According to r2SCAN+U+rVV10 shifted to the HSE06 gap, Mo3N2Cl11 (#29) has a static index of refraction (electronic only) of 2.23, an electronic part of the relative permittivity (εel) of 4.97, a refractive index n (λ = 589 nm) of 2.60, a long-wavelength Δn of 0.040, a birefringence at a wavelength of 589 nm of 0.066 and an absorption threshold for vertical transitions at α = 1 μm⁻¹ of 2.07 eV.
According to r2SCAN, MoPd2Cu (#123) has a real permittivity ε′ at 633 nm of 0.04 and a dielectric loss factor ε″ at 633 nm wavelength of 29.
According to r2SCAN with hybrid band edges, the a-Al0.8Sc0.2O0.91N0.39/GaN heterojunction (remark: a learned potential made the glass) has a hole barrier height of 0.466 eV.
At the r2SCAN + spin-orbit coupling level, Y2Co3Si (P63/mmc) shows a m_orb(Co) for M ∥ c of 0.070 μB and an orbital magnetic moment of cobalt with spins along the a axis of 0.073 μB.
According to GFN1-xTB (tight binding), ReMo3Se8 (P-6m2) (remark: doubtful: it relaxed to a cell whose proportions differ from the given one's by over 8%; without LO-TO splitting) has a highest optical phonon frequency at Γ of 291 1/cm.
At the PBEsol+U+V level, Ti6Ga2O (Fm-3m) (element: Ti) shows an average U value from linear response theory of 4.92 eV and an average metal–ligand intersite Hubbard V from linear response of 0.81 eV.
At the r2SCAN level, NbV2WMo5 (#36) shows a ρ × λ (worst axis) of 10.3 ×10⁻¹⁶ Ω m².
At the AMSET without the carriers' screening of phonons (r2SCAN's bands fitted to HSE06's, with spin-orbit coupling) level, BiSc3S6 (#11) shows a μn at 900 K from AMSET of 1 cm²/(V s), an n-type PF_max at 900 K calculated with AMSET of 1.0 μW/(cm K²), a thermoelectric power from AMSET for 10¹⁹ electrons/cm³ at 900 K of -479 uV/K, a peak n-type ZT at 900 K with an assumed lattice thermal conductivity of 0.09, an AMSET electron mobility along the second-best axis at 900 K of 0.0 cm²/(V s) and an electron POP scattering rate at 900 K (undoped crystal) of 699.9 per ps.
At the r2SCAN level, Pr2RuZn4 (#129) shows a ρ_calc of 7.83 g/cm3, a formation energy ΔEcp relative to the most competing phases of -20 meV/atom and a N(EF) of 0.24 per eV per atom.
According to r2SCAN, Ti7GaN2 (Fm-3m) has an electronic density of states near the Fermi level (within about 0.2 eV) of 0.999 states/eV per atom.
At the r2SCAN level, K2MoO4 (#12) shows a ρ_calc of 3.12 g/cm3, a formation energy ΔEcp relative to the most competing phases of -135 meV/atom and an E_coh per atom of 4.95 eV atom⁻¹. Measurements on it find a density of 3.105 g/cm³ (monoclinic, X-ray powder diffraction).
According to r2SCAN, Nb3Sb2Te5 (#217) has an E_f of -0.5 eV atom⁻¹.
At the r2SCAN+U+rVV10 level, Rb3Ti2Cl9 (#36) shows a ρ_calc of 2.96 g/cm3.
At the r2SCAN level, Mg3(OH)2F4 (#58) shows a mean atomic volume of 9 Å³ per atom.
At the r2SCAN level, CrB-type HfAl shows a stiffness matrix element C44 of 72.4 GPa, a stiffness matrix element C55 of 136 GPa and a stiffness matrix element C66 of 75.8 GPa.
According to r2SCAN, ZrTi2O6 (Cm) has an effective hole mass along a direction tilted 23° from the normal to the a–b plane of 2.2 m₀, a hole effective mass along the b axis of 5.5 m₀ and a hole eff. mass (23° from a) of 6.9 m₀.
At the r2SCAN level, CdMnSnS4 (#74) shows an E_f of -0.7 eV atom⁻¹.
At the Boltzmann equation in r2SCAN level, ordered Ge0.125Si0.875 (#215) shows a wave-like tunneling fraction of the lattice thermal conductivity at room temperature from the Boltzmann transport equation with r2SCAN of 0.37 %, an anisotropy factor κ_lat(max)/κ_lat(min) at room temperature from the BTE with the r2SCAN meta-GGA of 1.00, a 300 K lattice thermal conductivity (LTC) in the lowest-κ direction from r2SCAN Boltzmann transport calculations of 68.61 W/m·K, a mean phonon Γ/ω at room temperature (r2SCAN BTE) of 0.30 % and a r2SCAN direction-averaged lattice thermal conductivity κL at room temperature of 68.6 W/m·K.
According to r2SCAN+U, CaMn2SnO6 (#146) has a percent expansion of the a axis for 1% volume expansion of 0.22 and a percent change in lattice parameter c per 1% change in volume of 0.56.
According to r2SCAN, ZnInAlSeTe3 (P1) (remark: doubtful: it includes the strain energy of another functional's geometry) has an E_f of -0.6 eV atom⁻¹.
At the r2SCAN+rVV10 level, C8H15NO6 (#1) shows an average Bader charge of C of 0.69 e, an average Bader charge of H of 0.21 e, an average Bader charge of O of -1.24 e and an average Bader charge of N of -1.15 e.
At the r2SCAN level, Zr3Ni2RhAl3 (P-62m) shows a mean Zr Bader volume of 14.5 Å3, a mean Ni Bader volume of 22.0 Å3, a mean Rh Bader volume of 29.0 Å3 and a mean Al Bader volume of 10.3 Å3.
According to r2SCAN with the coupling to phonons, ZrRhSn (#216) has a r2SCAN Sommerfeld coefficient of 24.74 mJ/(mol K²).
According to r2SCAN, Ag2AlBS4 (#82) has a stiffness matrix element C11 of 113 GPa, a stiffness matrix element C12 of 69.1 GPa, a stiffness matrix element C13 of 71.6 GPa, a stiffness matrix element C33 of 99.0 GPa, a stiffness matrix element C44 of 21.9 GPa and a stiffness matrix element C66 of 37.4 GPa.
According to PET-OMAD-S (machine-learned potential), ordered GaP0.25As0.75 (#121) has a B0 of 67 GPa.
At the r2SCAN level, Zr6RuSb2 (#189) shows an abs(CQ) for Sb of 4.62 MHz and a highest pure quadrupole resonance frequency of antimony of 1.39 MHz.
According to r2SCAN, V2Ni6Pd (#12) has an interband contribution to ε2 at 3 eV of 18 and an interband contribution to ε2 at 5 eV of 5.8.
At the r2SCAN level, Li10Rh2H7 (#25) (remark: the magnetic order is undecided) shows a maximum magnetic moment on an individual atom of 0.33 μB, a net magnetization of 0.00 T, an unsigned degree of spin polarisation at EF of 0.00 % and an energy of the lowest non-ferromagnetic order relative to the ferromagnetic state of -1.5 meV per magnetic atom.
According to PBEsol, C14 TiCr2 (P63/mmc) has a magnetization M of 0.0 μ_B/atom.
According to PBEsol, MnRh4Zn3 (#47) has an electron-phonon resistivity at 300 K of 13 μΩ·cm.
According to r2SCAN, Ti2Al3 (Fdd2) has a B0 of 118 GPa.
At the HSE06 level, Ba2H3I (#164) shows an electronic part of the relative permittivity (εel) of 4.11, an index of refraction (n) of 2.03, a refractive index anisotropy (Δn) of 0.041, an optical reflectivity at photon energies below Eg of 0.115 and an electronic polarizability volume of 17.3 Å³ per formula unit.